With vdW-DF3-opt2, we obtain for orthorhombic Ag2SiSe3 (Cmc21) a cell volume V of 591.0 Å³ and a number of atoms in the cell of 24.
Calculations on trigonal Th2PON (P3m1) with r2SCAN yield a cell volume V of 96.75 Å³ and a number of formula units Z of 1.
With PBE, we obtain for tetragonal LuMgZn3 (I-4m2) a cell volume V (Z = 2) of 190.3 Å³.
Calculations on monoclinic Al3GaTe2SeS (Cm) with LDA yield a cell volume V of 424.8 Å³ and a number of formula units Z of 2.
With r2SCAN, we obtain for tetragonal CaMgSn (P4/nmm) a cell volume V (6 atoms) of 164.9 Å³.
Calculations on cubic Sr2RuAlSe6 (Fm-3m) with MACE-MPA-0 (machine-learned potential) yield a cell volume V (40 atoms) of 1000 Å³ and a volume per atom of 25.01 Å³.
With PET-OMat-S (machine-learned potential), we obtain for tetragonal BeNi2Si (P4/mmm) a cell volume V of 40.14 Å³ and a number of atoms in the cell of 4.
Calculations on hexagonal Ti6SnTe2 (P-62m) with r2SCAN yield a cell volume V (Z = 1) of 170.5 Å³.
With r2SCAN, we obtain for InAgCu6Ni4Sn4 (C2/m) a cell volume V (32 atoms) of 471.7 Å³.
Calculations on orthorhombic Na2TlCl5 (Cmcm) with HSEsol yield a cell volume V (Z = 4) of 930.2 Å³.
Calculations on monoclinic KY2CuTe4 (P2/m) with r2SCAN yield a cell volume V (16 atoms) of 508.3 Å³.
Calculations on monoclinic Hf3P4 (C2/m) with r2SCAN+rVV10 yield a cell volume V of 253.5 Å³ and a number of formula units Z of 2.
With r2SCAN, we obtain for BaLaAgO2 (Cmcm) a cell volume V (Z = 4) of 512.8 Å³.
Calculations on monoclinic Pb8Te3SeH8 (C2/m) with PBEsol yield a cell volume V of 774.7 Å³ and a number of atoms in the cell of 40.
With optB88-vdW, we obtain for rock salt hafnium monocarbide a cell volume V (8 atoms) of 100.4 Å³ and a volume per atom of 12.55 Å³.
With r2SCAN, we obtain for rhombohedral PtCu3 (R-3m) a cell volume V (hexagonal axes) of 305.2 Å³ and a number of atoms in the cell of 24.
Calculations on hexagonal LaAgO2 (P63/mmc) with PET-MAD-S 1.6+D3(BJ) (machine-learned potential) yield a cell volume V (Z = 2) of 152.6 Å³.
With MACE-MPA-0 (machine-learned potential), we obtain for rhombohedral GaAlO3 (R3c) a cell volume V (hexagonal axes) of 279.4 Å³ and a number of formula units Z of 6.
With BEEF-vdW, we obtain for B2 HoRh a cell volume V (2 atoms) of 40.08 Å³ and a volume per atom of 20.04 Å³.
Calculations on tetragonal Fe5Pt3PdNi (P4mm) with EAM (force field) yield a cell volume V (Z = 1) of 125.4 Å³.
Calculations on Co6CuAg (Pmm2) with HSE06 (remark: doubtful: the cell isn't fully relaxed) yield a cell volume V (8 atoms) of 104.2 Å³.
With r2SCAN, we obtain for orthorhombic La5Ni2Sn (Cmcm) a cell volume V (Z = 4) of 934.1 Å³.
With rigid-ion Morse (force field), we obtain for tetragonal LiCuO (I4/mmm) a cell volume V (Z = 8) of 284.2 Å³.
Calculations on tetragonal CoPt7Si2 (I4/mmm) with LDA yield a cell volume V of 290.8 Å³ and a number of atoms in the cell of 20.